Computed values

Within PBEsol+DMFT, Ca1 Nb1 O3 in R3c, No. 161 is found to have a largest lasting magnetic moment of any d shell in the paramagnetic regime of 0.242 μ_B and a max. d-shell μ_inst of 1.498 μ_B.
Al3 Fe8 Nb1 in P3m1, No. 156 was studied in PBEsol+DMFT, where its largest lasting magnetic moment of any d shell in the paramagnetic regime equals 1.194 μ_B and its max. d-shell μ_inst equals 2.085 μ_B.
Within PBEsol+DMFT, MnAgZnIn in P4mm (-2.25% uniaxial strain along [110]) is found to have a largest lasting magnetic moment of any d shell in the paramagnetic regime of 3.288 μ_B and a max. d-shell μ_inst of 3.464 μ_B.
Co1 Pt3 Si4 Y2 in P-4m2, No. 115 was studied in PBEsol+DMFT, where its largest lasting magnetic moment of any d shell in the paramagnetic regime equals 0.546 μ_B, its max. d-shell μ_inst equals 1.469 μ_B and its effective mass enhancement equals 1.589.
Pd3HgO6 in Cmmm was studied in PBEsol+DMFT, where its largest lasting magnetic moment of any d shell in the paramagnetic regime equals 0.025 μ_B and its max. d-shell μ_inst equals 1.128 μ_B.
Within PBEsol+DMFT, Mo2Pd3Au3 in Pmmm (1 + 1 superlattice) is found to have a largest lasting magnetic moment of any d shell in the paramagnetic regime of 0.879 μ_B, a max. d-shell μ_inst of 2.081 μ_B and an effective mass enhancement of 1.502.
Within PBEsol+DMFT, RuB in P-6m2 (at 6 GPa) is found to have a largest lasting magnetic moment of any d shell in the paramagnetic regime of 0.014 μ_B, a max. d-shell μ_inst of 1.504 μ_B and an effective mass enhancement of 1.123.
Within PBEsol+DMFT, C54 RuAl2 is found to have a largest lasting magnetic moment of any d shell in the paramagnetic regime of 0.000 μ_B and a max. d-shell μ_inst of 1.403 μ_B.
S3 V2 in P-1, No. 2 was studied in PBEsol+DMFT, where its largest lasting magnetic moment of any d shell in the paramagnetic regime equals 1.909 μ_B and its max. d-shell μ_inst equals 2.389 μ_B.
Within PBEsol+DMFT, Mn1 Ni1 Zn6 in I4/mmm, No. 139 (3 GPa) is found to have a largest lasting magnetic moment of any d shell in the paramagnetic regime of 2.029 μ_B and a max. d-shell μ_inst of 2.616 μ_B.
Within PBEsol+DMFT, an Al substitutional on Fe (Al_Fe) (site 2 of 2) in Fe4 Mn3 in R3, No. 146 (substituted fraction x = 1/20) (remark: doubtful: the result may owe much to the strain of another method's geometry) is found to have a largest lasting magnetic moment of any d shell in the paramagnetic regime of 3.106 μ_B and a max. d-shell μ_inst of 3.399 μ_B.
Al1 Co1 Ir1 Ta1 in R3m, No. 160 (-3% (110) biaxial strain) was studied in PBEsol+DMFT, where its largest lasting magnetic moment of any d shell in the paramagnetic regime equals 1.536 μ_B and its max. d-shell μ_inst equals 1.849 μ_B.
Cl5 Co1 Tl3 in I4/mcm, No. 140 was studied in PBEsol+DMFT, where its largest lasting magnetic moment of any d shell in the paramagnetic regime equals 2.868 μ_B and its max. d-shell μ_inst equals 2.893 μ_B.
Pd3Cd2 in I4/mmm was studied in PBEsol+DMFT, where its largest lasting magnetic moment of any d shell in the paramagnetic regime equals 0.006 μ_B, its max. d-shell μ_inst equals 0.505 μ_B and its effective mass enhancement equals 1.008.
Within PBEsol+DMFT, Al1 Co1 Ir1 Nb1 in F-43m, No. 216 is found to have a largest lasting magnetic moment of any d shell in the paramagnetic regime of 1.485 μ_B and a max. d-shell μ_inst of 1.776 μ_B.
CaWMnP2 in I-4m2 (-1% uniaxial strain along [100]) was studied in PBEsol+DMFT, where its largest lasting magnetic moment of any d shell in the paramagnetic regime equals 2.209 μ_B and its max. d-shell μ_inst equals 2.704 μ_B.
Within PBEsol+DMFT, Ti6NO in R-3 is found to have a largest lasting magnetic moment of any d shell in the paramagnetic regime of 0.127 μ_B, a max. d-shell μ_inst of 1.615 μ_B and an effective mass enhancement of 1.229.
D03 Fe3Ga was studied in PBEsol+DMFT, where its largest lasting magnetic moment of any d shell in the paramagnetic regime equals 2.265 μ_B and its max. d-shell μ_inst equals 2.568 μ_B.
Within PBEsol+DMFT, a Pt substitutional on Ag (Pt_Ag) (next to 5 Ag, 4 Sc and 1 Ti) in Ag4 Sc1 Ti1 in P4/mmm, No. 123 (substituted fraction x = 1/16) is found to have a largest lasting magnetic moment of any d shell in the paramagnetic regime of 0.634 μ_B and a max. d-shell μ_inst of 1.784 μ_B.
Within PBEsol+DMFT, Ag1 Co3 Ni2(11-20) surface in P-6m2, No. 187 (3.8 Å thick layer) is found to have a largest lasting magnetic moment of any d shell in the paramagnetic regime of 1.495 μ_B, a max. d-shell μ_inst of 1.842 μ_B and an effective mass enhancement of 4.075.
Within PBEsol+DMFT, Co7 Cu1 in Fm-3m, No. 225 is found to have a largest lasting magnetic moment of any d shell in the paramagnetic regime of 0.906 μ_B, a max. d-shell μ_inst of 1.642 μ_B and an effective mass enhancement of 2.622.
Within PBEsol+DMFT, Mn1 Ni7 in Cmmm, No. 65 is found to have a largest lasting magnetic moment of any d shell in the paramagnetic regime of 3.387 μ_B and a max. d-shell μ_inst of 3.582 μ_B.
Ti2Si2O7 in C2/m (+2.25% uniaxial strain along [010]) was studied in PBEsol+DMFT, where its largest lasting magnetic moment of any d shell in the paramagnetic regime equals 0.963 μ_B and its max. d-shell μ_inst equals 1.303 μ_B.
Mg1 Mn2 Pb1 Te4 in R3m, No. 160 (lattice parameters set to MgHgMn2Te4 values) was studied in PBEsol+DMFT, where its largest lasting magnetic moment of any d shell in the paramagnetic regime equals 4.802 μ_B and its max. d-shell μ_inst equals 4.823 μ_B.
S1 Se3 V2 in Pmn2_1, No. 31 (lattice parameters set to Sn2SSe3 values) was studied in PBEsol+DMFT, where its largest lasting magnetic moment of any d shell in the paramagnetic regime equals 1.611 μ_B, its max. d-shell μ_inst equals 2.237 μ_B and its effective mass enhancement equals 3.030.
Within PBEsol+DMFT, Nb2 Pt1 in I4/mcm, No. 140 is found to have a largest lasting magnetic moment of any d shell in the paramagnetic regime of 0.130 μ_B, a max. d-shell μ_inst of 1.750 μ_B and an effective mass enhancement of 1.112.
Within PBEsol+DMFT, Cl4 Li2 Mn1 in I-42m, No. 121 (+2.4% (001) biaxial strain, out-of-plane dimension fixed) is found to have a largest lasting magnetic moment of any d shell in the paramagnetic regime of 4.843 μ_B and a max. d-shell μ_inst of 4.859 μ_B.
Within PBEsol+DMFT, MnFe2PtPd2 in P-1 is found to have a largest lasting magnetic moment of any d shell in the paramagnetic regime of 3.878 μ_B and a max. d-shell μ_inst of 3.984 μ_B.
Within PBEsol+DMFT, Y5CoHg4 in P4/mmm (at 0.5 GPa) is found to have a largest lasting magnetic moment of any d shell in the paramagnetic regime of 0.731 μ_B, a max. d-shell μ_inst of 1.597 μ_B and an effective mass enhancement of 1.355.
NaBaCoH6 in F-43m was studied in PBEsol+DMFT, where its largest lasting magnetic moment of any d shell in the paramagnetic regime equals 0.000 μ_B and its max. d-shell μ_inst equals 1.189 μ_B.
Within PBEsol+DMFT, Co4 Nb1 W2 in I4mm, No. 107 (lattice parameters set to NbW2Mo4 values) is found to have a largest lasting magnetic moment of any d shell in the paramagnetic regime of 1.805 μ_B and a max. d-shell μ_inst of 1.951 μ_B.
Co1 Ta2 in I4/mcm, No. 140 ([001] axis strained uniaxially by -1.6%) was studied in PBEsol+DMFT, where its largest lasting magnetic moment of any d shell in the paramagnetic regime equals 0.065 μ_B, its max. d-shell μ_inst equals 1.435 μ_B and its effective mass enhancement equals 1.078.